Simulation summary

Formula	Symmetry	System	Method	Remark	Result	measured
monoclinic CuMnPtO6	C2/c	-	r²SCAN+U	-	spin polarization P at the Fermi energy -94 %	-
Cu2Zn4GeSi	P-6m2	-	MACE-MPA-0 (machine-learned potential)	without LO-TO splitting	highest-frequency Γ mode without LO–TO splitting 270 1/cm	-
tetragonal LiBaMgGaSiN4	I4_1/a	-	r²SCAN+rVV10	-	formation enthalpy -1.00 eV/atom	-
tetragonal Ag2AuAsS4	I-4	-	r2SCAN	-	theoretical minimum vertical gap between the valence and conduction bands 0.26 eV; bandgap calculated with spin–orbit coupling (SOC) 0.17 eV	-
rhombohedral CdGa4P4S	R3m	at 600 K	r2SCAN	-	median v_g of heat-carrying phonons along the direction of lowest κ 2.6 km/s; median τ_ph (heat carriers, lowest-κ direction) 39 ps	-
monoclinic Zr2RhGe2	C2/m	-	r2SCAN	-	small-sphere absorption in water over the 400–700 nm range 13 μm²/μm³; small-sphere absorption in water over the 700–1350 nm range 4.8 μm²/μm³	-
monoclinic Tl2PbNiO6	C2	-	r²SCAN+U	-	free-carrier plasma frequency 0.61 eV; root-mean-square Fermi velocity 2.26 ×10⁵ m/s; ρ_0λ product 508 ×10⁻¹⁶ Ω m²; min. plasma freq. 0.57 eV; maximum plasma energy ħω_p 0.62 eV; ρλ product along the best axis 399 ×10⁻¹⁶ Ω m²	-
monoclinic Na2H2ClF3	Pm	+1.5% biaxial strain in the (001) plane	MACE-MPA-0 (machine-learned potential)	without LO-TO splitting	highest-frequency Γ mode without LO–TO splitting 1694 1/cm	-
VNi3 on c-BN(001)	-	-	r2SCAN	-	interface energy 3.10 J/m2	-
HfZrO4 (110) [P-1] [baddeleyite (110)]/PrBr3 (11-20) [P6_3/m] heterojunction	-	-	r²SCAN+rVV10 with HSE06 band edges	4f levels left out	E_v(HfZrO4) - E_v(PrBr3) 1.03 eV; E_c(HfZrO4) - E_c(PrBr3) 2.08 eV	-
zircon-type yttrium arsenate	-	p-type transport	HSE06+SOC	-	Seebeck coefficient at room temperature and a carrier concentration of 1e+18 cm⁻³ 724 uV/K; Seebeck coefficient at room temperature and a carrier concentration of 1e+19 cm⁻³ 526 uV/K; Seebeck coefficient at room temperature and a carrier concentration of 1e+20 cm⁻³ 332 uV/K; Seebeck coefficient at room temperature and a carrier concentration of 1e+21 cm⁻³ 168 uV/K	-
tetragonal MoPd6Zn	P4/mmm	-	r2SCAN	-	Mo–Pd nearest-neighbor distance 2.72 Å; minimum Pd–Pd interatomic distance 2.72 Å; Pd–Zn nearest-neighbor distance 2.75 Å	-
EuPd2P2	I4/mmm	-	HSE06	-	theoretical VBM–CBM gap 0.00 eV	-
rutile-type silicon dioxide	-	-	r2SCAN	-	formation enthalpy -2.88 eV/atom	formation enthalpy -874.4 kJ/mol, or -3.0207 eV/atom (stishovite, 298 K)
tetragonal Ta5MoMn4	P4/mmm	-	r2SCAN	-	formation enthalpy -0.11 eV/atom	-
monoclinic Ti2Ge2O7	C2/m	-	r2SCAN	doubtful: it relaxed to a cell whose proportions differ from the given one's by over 8%	lowest Γ-point phonon frequency excluding acoustic modes (imaginary reported as negative) -64.36 1/cm	-
Cd5S2Se3	R3m	(11-20) surface, 4.2 Å film	HISS	-	theoretical E_g (direct) 3.224 eV	-
Zr6VBi2	P-62m	-	r2SCAN	-	slope of ln(magnetic moment) vs. ln(volume) 4.97; bulk modulus B 95.8 GPa	-
AlInN2 (100) [Pmc2_1] [wurtzite (11-20)]/Cu2O (111) [Pn-3m] heterojunction	-	-	r²SCAN+rVV10 with HSE06 band edges	-	E_v(AlInN2) - E_v(Cu2O) -0.59 eV; E_c(AlInN2) - E_c(Cu2O) -0.02 eV	-
tetragonal Ca2Sc2Si2O	I4/mmm	-	r²SCAN+SOC	The undoped crystal's own electrons and holes change the coefficient by 10 μV/K or more up to 10²⁰ per cm³ at 300 K, up to 10²⁰ at 600 K and up to 10²¹ at 900 K, and the second set's often at heavier doping and lower temperature too. Those values, of which some even have their sign reversed, hang on the overlap, and on giving electrons and holes the same relaxation time. r2SCAN can close a real gap	S (undoped, 300 K) -20 uV/K; S (undoped, 600 K) -15 uV/K; S (undoped, 900 K) -5 uV/K	-
orthorhombic SnAs2	Pbam	temperature: 300, bands: hse06, carriers: electrons, doping: 19	perturbation theory (r²SCAN)	-	ε_∞ used in AMSET 14.4	-
SrTi2F10	C2/c	-	r²SCAN shifted to the HSE06 gap	-	photon energy at which the direct absorption coefficient reaches 1 μm⁻¹ 6.24 eV; theoretical absorption onset relative to the band gap 0.13 eV; photon energy at which the direct absorption coefficient reaches 10 μm⁻¹ 6.64 eV; α at 589 nm (direct transitions only) 0.00 per μm; η_max of an ideal 0.5 μm thick solar cell (direct transitions only) 0.0 %	-
triclinic C10H26Co3N4O20P4	P-1	-	r²SCAN+U+rVV10	-	energy separation between the spin-up and spin-down valence band maxima 0.00 eV; opposite-spin conduction band edge above the CBM 0.04 eV	-
hexagonal Mg2Rh	P-62m	(10-10) facet, 19.4 Å film	r2SCAN	-	electron work function 3.76 eV	-
monoclinic Ni3Ag2Al	C2/m	-	r2SCAN	-	avg. NN distance at the Ag site (14 neighbors) 2.744 Å	-
huntite (CaMg3(CO3)4)	-	(10-11) facet, O termination above O and Mg, from the bulk band edges	r2SCAN	-	VBM depth below vacuum 7.15 eV	-
hexagonal NaCeSn	P6_3/mmc	-	r2SCAN	-	EFG tensor eigenvalue V_zz for Na 0.48 ×10²¹ V/m²; EFG asymmetry (Na) 0.01; absolute value of eQV_zz/h at the sodium nucleus 1.20 MHz; highest zero-field quadrupole resonance frequency of the Na nuclei 0.598 MHz; EFG tensor eigenvalue V_zz for Sn -3.65 ×10²¹ V/m²; EFG asymmetry (Sn) 0.03	-
monoclinic lanthanum indate	P2_1/m	at 600 K	r2SCAN	-	lattice thermal conductivity κ_L in the a direction 2.9 W/mK; lattice thermal conductivity κ_l in the b direction 4.3 W/mK; lattice thermal conductivity along the c axis 2.0 W/mK	-
tetragonal La2Ni4AuSn3	P-4m2	-	r2SCAN	-	DOS at the Fermi level (SOC included) 0.73 per eV per atom	-
BiZn2ScO6	R3	-	r2SCAN	-	formation enthalpy -1.92 eV/atom	-
ScIr4Ga3	P4/mmm	-	r2SCAN	-	optical reflectivity R at 450 nm 49 %; optical reflectivity R at 550 nm 47 %; optical reflectivity R at 633 nm 47 %; optical reflectivity R at 650 nm 46 %	-
VMn	Pm-3m	(110) surface, ending in VMn over VMn	r2SCAN	-	V surface-atom displacement along the outward normal, referenced to the slab center 0.12 Å; Mn surface-atom displacement along the outward normal, referenced to the slab center -0.07 Å	-